Computed values

| Crystal | Symmetry | System | Functional | Result | measured |
|---|---|---|---|---|---|
| orthorhombic disilicon dinitride oxide (Si2ON2) | Cmc2<sub>1</sub> | - | r²SCAN, harmonic | ratio of the lowest phonon gap's upper edge to its lower (1 if there is no gap) by r2SCAN 1.16; zero-point energy by r2SCAN 113.3 meV per atom; vibrational entropy at 298 K by r2SCAN 50.5 J/(mol K) | standard entropy = 44.26 J/(mol K) (sinoite, 298.15 K) |
| cubic Y<sub>3</sub>AlO | Pm-3m | - | r²SCAN, harmonic | ratio of the lowest phonon gap's upper edge to its lower (1 if there is no gap) by r2SCAN 1.5; zero-point energy by r2SCAN 37.0 meV per atom; vibrational entropy at 298 K by r2SCAN 153.0 J/(mol K) | - |
| orthorhombic tantalum digermanide (TaGe2) | Pnma | - | r²SCAN, harmonic | ratio of the lowest phonon gap's upper edge to its lower (1 if there is no gap) by r2SCAN 1; zero-point energy by r2SCAN 30.5 meV per atom; vibrational entropy at 298 K by r2SCAN 98.7 J/(mol K) | - |
| chalcopyrite silver aluminum telluride (AgAlTe2) | - | - | r²SCAN, harmonic | ratio of the lowest phonon gap's upper edge to its lower (1 if there is no gap) by r2SCAN 1.91; zero-point energy by r2SCAN 26.4 meV per atom; vibrational entropy at 298 K by r2SCAN 167.2 J/(mol K) | - |
| FeSi-type RuGe | - | element: Ge | r²SCAN, harmonic | ratio of the lowest phonon gap's upper edge to its lower (1 if there is no gap) by r2SCAN 1; zero-point energy by r2SCAN 35.9 meV per atom; vibrational entropy at 298 K by r2SCAN 58.8 J/(mol K); mean frequency of Ge's vibrations by r2SCAN 197 cm⁻¹; mean force constant of Ge by r2SCAN 187 N/m; root-mean-square displacement of Ge along one axis at 0 K by r2SCAN 0.0372 Å | - |
| orthorhombic HfTi<sub>2</sub>N<sub>2</sub> | Immm | - | r²SCAN, harmonic | ratio of the lowest phonon gap's upper edge to its lower (1 if there is no gap) by r2SCAN 1.42; zero-point energy by r2SCAN 67.3 meV per atom; vibrational entropy at 298 K by r2SCAN 93.5 J/(mol K) | - |
| gittinsite (CaZrSi<sub>2</sub>O<sub>7</sub>) | - | element: Ca | r²SCAN, harmonic | ratio of the lowest phonon gap's upper edge to its lower (1 if there is no gap) by r2SCAN 1.03; zero-point energy by r2SCAN 85.8 meV per atom; vibrational entropy at 298 K by r2SCAN 176 J/(mol K); mean frequency of Ca's vibrations by r2SCAN 215 cm⁻¹; mean force constant of Ca by r2SCAN 143 N/m; root-mean-square displacement of Ca along one axis at 0 K by r2SCAN 0.0518 Å | - |
| KBiF4 | Pnma, orthorhombic | element: F | r²SCAN, harmonic | ratio of the lowest phonon gap's upper edge to its lower (1 if there is no gap) by r2SCAN 1; zero-point energy by r2SCAN 37.2 meV per atom; vibrational entropy at 298 K by r2SCAN 184.2 J/(mol K); mean frequency of F's phonons by r2SCAN 239 cm⁻¹; mean force constant of F by r2SCAN 72 N/m | - |
| orthorhombic Pb<sub>3</sub>GeO<sub>8</sub> | Immm | - | r²SCAN, harmonic | ratio of the lowest phonon gap's upper edge to its lower (1 if there is no gap) by r2SCAN 1.11; zero-point energy by r2SCAN 60.4 meV per atom; vibrational entropy at 298 K by r2SCAN 272 J/(mol K) | - |
| Th4CS3 | Cmmm | - | r²SCAN, harmonic | ratio of the lowest phonon gap's upper edge to its lower (1 if there is no gap) by r2SCAN 1.81; zero-point energy by r2SCAN 35.4 meV per atom; vibrational entropy at 298 K by r2SCAN 263.2 J/(mol K) | - |
| rhombohedral Ta<sub>2</sub>Al<sub>4</sub>C<sub>5</sub> | R-3m | - | r²SCAN, harmonic | ratio of the lowest phonon gap's upper edge to its lower (1 if there is no gap) by r2SCAN 1.07; zero-point energy by r2SCAN 82.4 meV per atom; vibrational entropy at 298 K by r2SCAN 173 J/(mol K) | - |
| Si3As4 | C2/m | - | r²SCAN, harmonic | ratio of the lowest phonon gap's upper edge to its lower (1 if there is no gap) by r2SCAN 1.09; zero-point energy by r2SCAN 44.9 meV per atom; vibrational entropy at 298 K by r2SCAN 197.4 J/(mol K) | - |
| monoclinic Y<sub>2</sub>Th<sub>4</sub>SnSe<sub>12</sub> | C2/m | - | r²SCAN+rVV10, harmonic | ratio of the lowest phonon gap's upper edge to its lower (1 if there is no gap) by r2SCAN 1; zero-point energy by r2SCAN 22.5 meV per atom; vibrational entropy at 298 K by r2SCAN 798 J/(mol K) | - |
| langasite-type STGS (Sr3Ga3TaSi2O14) | - | - | r²SCAN, harmonic | ratio of the lowest phonon gap's upper edge to its lower (1 if there is no gap) by r2SCAN 1.02; zero-point energy by r2SCAN 73.6 meV per atom; vibrational entropy at 298 K by r2SCAN 458 J/(mol K) | - |
| monoclinic Ca<sub>8</sub>Mg<sub>8</sub>(NO<sub>4</sub>)(AsO<sub>4</sub>)<sub>7</sub>F<sub>8</sub> | C2 | - | r²SCAN, harmonic | ratio of the lowest phonon gap's upper edge to its lower (1 if there is no gap) by r2SCAN 1.01; zero-point energy by r2SCAN 72.4 meV per atom; vibrational entropy at 298 K by r2SCAN 1190 J/(mol K) | - |
| hexagonal yttrium oxysulphide (Y2O2S) | P-3m1 | - | r²SCAN, harmonic | ratio of the lowest phonon gap's upper edge to its lower (1 if there is no gap) by r2SCAN 1; zero-point energy by r2SCAN 53.5 meV per atom; vibrational entropy at 298 K by r2SCAN 109.5 J/(mol K) | - |
| orthorhombic CuAlTeSe | I2<sub>1</sub>2<sub>1</sub>2<sub>1</sub> | - | r²SCAN+rVV10, harmonic | ratio of the lowest phonon gap's upper edge to its lower (1 if there is no gap) by r2SCAN 1.62; zero-point energy by r2SCAN 32.1 meV per atom; vibrational entropy at 298 K by r2SCAN 141.2 J/(mol K) | - |
| Ag | Cmcm | - | r²SCAN, harmonic | ratio of the lowest phonon gap's upper edge to its lower (1 if there is no gap) by r2SCAN 1; zero-point energy by r2SCAN 19.4 meV per atom; vibrational entropy at 298 K by r2SCAN 44.2 J/(mol K) | Ag (Fm-3m): standard entropy = 10.2 cal/(mol K) (298 K, heat capacity integration) |
| orthorhombic perovskite calcium manganite (CaMnO3) | - | - | harmonic phonons (r²SCAN, with PBEsol+U's Born charges) | ratio of the lowest phonon gap's upper edge to its lower (1 if there is no gap) by r2SCAN 1.14; zero-point energy by r2SCAN 68.2 meV per atom; vibrational entropy at 298 K by r2SCAN 84.5 J/(mol K); harmonic heat capacity at 298 K by r2SCAN 95.0 J/(mol K); harmonic heat capacity per volume at 298 K by r2SCAN 3.08 MJ/(m³·K) | - |
| tetragonal LaMgPd<sub>2</sub>Al | P4/nmm | - | r²SCAN, harmonic | ratio of the lowest phonon gap's upper edge to its lower (1 if there is no gap) by r2SCAN 1.15; zero-point energy by r2SCAN 28.5 meV per atom; vibrational entropy at 298 K by r2SCAN 188.0 J/(mol K) | - |
| orthorhombic calcium scandate (CaSc2O4) | Pnma | - | r²SCAN, harmonic | ratio of the lowest phonon gap's upper edge to its lower (1 if there is no gap) by r2SCAN 1; zero-point energy by r2SCAN 64.9 meV per atom; vibrational entropy at 298 K by r2SCAN 121.1 J/(mol K) | - |
| YOF | C2/c | - | r²SCAN, harmonic | ratio of the lowest phonon gap's upper edge to its lower (1 if there is no gap) by r2SCAN 1; zero-point energy by r2SCAN 55.4 meV per atom; vibrational entropy at 298 K by r2SCAN 65.1 J/(mol K) | - |
| FeB-type titanium monosilicide (TiSi) | - | - | r²SCAN, harmonic | ratio of the lowest phonon gap's upper edge to its lower (1 if there is no gap) by r2SCAN 1.05; zero-point energy by r2SCAN 55.3 meV per atom; vibrational entropy at 298 K by r2SCAN 39.4 J/(mol K) | standard entropy = 49 J/(mol K) (orthorhombic, 298 K) |
| MgSnO3 | R3c | - | r²SCAN, harmonic | ratio of the lowest phonon gap's upper edge to its lower (1 if there is no gap) by r2SCAN 1.16; zero-point energy by r2SCAN 71.7 meV per atom; vibrational entropy at 298 K by r2SCAN 80.5 J/(mol K) | - |
| Na2BaO | I4/mmm | - | r²SCAN, harmonic | ratio of the lowest phonon gap's upper edge to its lower (1 if there is no gap) by r2SCAN 1; zero-point energy by r2SCAN 23.5 meV per atom; vibrational entropy at 298 K by r2SCAN 164.4 J/(mol K) | - |
| CaAl2O4 | P21/m | - | r²SCAN, harmonic | ratio of the lowest phonon gap's upper edge to its lower (1 if there is no gap) by r2SCAN 1; zero-point energy by r2SCAN 82.7 meV per atom; vibrational entropy at 298 K by r2SCAN 89.6 J/(mol K) | CaAl2O4 (orthorhombic): standard entropy = 114 J/(mol K) |
| Pb4SnTe5 | R-3m | - | r²SCAN+rVV10, harmonic | ratio of the lowest phonon gap's upper edge to its lower (1 if there is no gap) by r2SCAN 1; zero-point energy by r2SCAN 13.3 meV per atom; vibrational entropy at 298 K by r2SCAN 533 J/(mol K) | - |
| monoclinic Ru<sub>2</sub>GeP | P2<sub>1</sub>/m | - | r²SCAN, harmonic | ratio of the lowest phonon gap's upper edge to its lower (1 if there is no gap) by r2SCAN 1; zero-point energy by r2SCAN 42.3 meV per atom; vibrational entropy at 298 K by r2SCAN 104.0 J/(mol K) | - |
| B2 MgAg | - | - | r²SCAN, harmonic | ratio of the lowest phonon gap's upper edge to its lower (1 if there is no gap) by r2SCAN 1.92; zero-point energy by r2SCAN 27.7 meV per atom; vibrational entropy at 298 K by r2SCAN 75.8 J/(mol K) | - |
| Ca4PtO6 | R-3c | - | r²SCAN, harmonic | ratio of the lowest phonon gap's upper edge to its lower (1 if there is no gap) by r2SCAN 1.07; zero-point energy by r2SCAN 58.7 meV per atom; vibrational entropy at 298 K by r2SCAN 228 J/(mol K) | - |
| tetragonal HfTaSi | I4/mmm | - | r²SCAN, harmonic | ratio of the lowest phonon gap's upper edge to its lower (1 if there is no gap) by r2SCAN 1.32; zero-point energy by r2SCAN 37.6 meV per atom; vibrational entropy at 298 K by r2SCAN 90.9 J/(mol K) | - |
| orthorhombic NbSiB | Cmcm | - | r²SCAN, harmonic | ratio of the lowest phonon gap's upper edge to its lower (1 if there is no gap) by r2SCAN 1.08; zero-point energy by r2SCAN 68.5 meV per atom; vibrational entropy at 298 K by r2SCAN 48.9 J/(mol K) | - |